DFT results

compound & space group & system & method & remark & result \\
\hline
(Al$_{2}$O$_{3}$)$_{0.46}$(CaO)$_{0.54}$ glass & - & - & r²SCAN+rVV10 & a learned potential made the glass & density 2.968 g/cc; E-modulus 94.271 GPa; average cation coordination number 4.904; mean bond length ⟨d⟩ 2.057 angstrom; formation energy -3.277 eV atom⁻¹ \\
orthorhombic TlCs$_{2}$As$_{7}$(210) slab & P2$_{1}$2$_{1}$2$_{1}$, #19 & - & r²SCAN+rVV10 & perhaps lowered by a distortion & surface energy per unit area 0.27 J/m² \\
tetragonal CuBaAsS$_{4}$ & I$\bar{4}$, #82 & - & r²SCAN + SOC & - & valence-band spin splitting 0.00 meV; spin-splitting energy ΔE (CB) 0.00 meV \\
GaTi4Ge2SbO16 & Pmma & - & r²SCAN+rVV10 & - & density 5.31 g/cc; ΔE vs. competing phases 28 meV/atom; cohesive energy 5.91 eV atom⁻¹ \\
hexagonal PtLa$_{2}$Si$_{3}$ & P6/mmm, #191 & - & DFT (r2SCAN) & - & absorptive part of the interband relative permittivity at 0.5 eV 15; absorptive part of the interband relative permittivity at 0.75 eV 15; absorptive part of the interband relative permittivity at 1 eV 21; absorptive part of the interband relative permittivity at 1.25 eV 17; absorptive part of the interband relative permittivity at 1.5 eV 19; absorptive part of the interband relative permittivity at 2 eV 21 \\
Al2CS & I-42d & C on Al's site, in the growth that favours it most & r²SCAN with HSE06 band edges & further charges may be stable & formation energy (charge +1, Fermi level at VBM) 1.75 eV; formation energy (charge -1, Fermi level at VBM) 6.82 eV \\
CuNbF6 & P-31c & - & hybrid DFT (HSE06) & - & calculated min. direct gap 1.95 eV; calculated SOC-corrected band gap 1.92 eV \\
tetragonal HfCa$_{4}$Ba$_{2}$O$_{8}$ & I4/mmm, #139 & - & DFT (r2SCAN) & doubtful & direction-averaged hole mass m$_{h}$ (harmonic mean) 0.795 m₀ \\
Rb3USn2S6 & C2/m & 119Sn Mössbauer spectrum & r²SCAN+rVV10 & - & Sn IS vs. CaSnO$_{3}$ or SnO$_{2}$ 3.88 mm/s; quadrupolar splitting for Sn 0.06 mm/s; zz component of the Sn electric-field-gradient tensor in its principal axis system -0.65 ×10²¹ V/m²; tin electric field gradient (EFG) asymmetry parameter 0.71 \\
orthorhombic CdCs$_{3}$Br$_{6}$ & Cmc2$_{1}$, #36 & - & r²SCAN+rVV10 & - & bare plasma frequency ω$_{pl}$ 2.03 eV; rms Fermi velocity ⟨v_F²⟩^(1/2) 12.2 ×10⁵ m/s; ρ$_{0}$ × λ 145 ×10⁻¹⁶ Ω m²; lowest Drude plasma frequency 0.01 eV; highest plasma frequency ω$_{p}$ in any direction 3.52 eV; ρλ along the most favorable axis 48.5 ×10⁻¹⁶ Ω m² \\
ZnGeO3 & Pnma & Ru substituting for Ge, 1 in 8 & hybrid DFT (HSE06) & - & unit cell dimension a 5.089 angstrom; b lattice parameter 7.342 angstrom; unit-cell parameter c 5.011 angstrom; average bond length at the dopant site (6 nearest neighbors) 1.977 angstrom; change in cell volume per atom 1.263 % \\
tetragonal SnGaRhNiLa & P4/nmm, #129 & - & DFT (r2SCAN) & - & absorptive part of the interband relative permittivity at 3 eV 8.9; absorptive part of the interband relative permittivity at 5 eV 6.6 \\
orthorhombic Ga$_{2}$La$_{2}$Ge & Cmcm, #63 & - & DFT (r2SCAN) & - & bare plasma frequency ω$_{pl}$ 2.50 eV; rms Fermi velocity ⟨v_F²⟩^(1/2) 3.95 ×10⁵ m/s; ρ$_{0}$ × λ 33.1 ×10⁻¹⁶ Ω m²; lowest Drude plasma frequency 0.95 eV; highest plasma frequency ω$_{p}$ in any direction 3.36 eV; ρλ along the most favorable axis 17.7 ×10⁻¹⁶ Ω m² \\
orthorhombic CsBe$_{4}$B$_{3}$O$_{9}$ & Pnma, #62 & hydrogen interstitial ($\mathrm{H_{i}}$) & the study of a defect in DD-RSH-CAM (with r²SCAN's lattice and size correction) & - & donor level below the CBM (DD-RSH-CAM) 3.94 eV; E$_{A}$ − E$_{VBM}$ of the defect (DD-RSH-CAM) 5.78 eV; DD-RSH-CAM depth of the defect's deepest level from the nearer band edge 3.94 eV; DD-RSH-CAM formation energy of H_i⁺ at the VBM referenced to H$_{2}$ gas -3.85 eV \\
tetragonal SiGe$_{7}$ & P$\bar{4}$m2, #115 & at 4 GPa & DFT (LDA) & - & softest optical mode frequency at q = 0 (negative if unstable) 62.44 1/cm \\
monoclinic Au$_{3}$Cu$_{3}$Co$_{2}$ & P2/m, #10 & - & DFT (r2SCAN) & - & volume 14.0 Å^3/atom \\